Rb3Al2(PO4)3 (Cmc21) / r²SCAN / B_0 36 GPa
Ge3Ir4La2Sb (No. 115) / r²SCAN / B_0 157 GPa
Au2BaZn2 (No. 139) / HSE06 / B_0 57 GPa
zinc blende beryllium telluride / optB86b-vdW / B_0 58 GPa; vs expt.: bulk modulus = 66.8 GPa
Ag3SnZn (No. 11) / r²SCAN / B_0 82 GPa
NaFe2(SO3)2(OH)·H2O (P-1) / r2SCAN+U+rVV10 / B_0 49 GPa
ordered Sr0.5Ca0.5Ag (No. 225) / PBEsol / B_0 37 GPa
RhPtGa4 (P4/mmm) / r²SCAN / B_0 134 GPa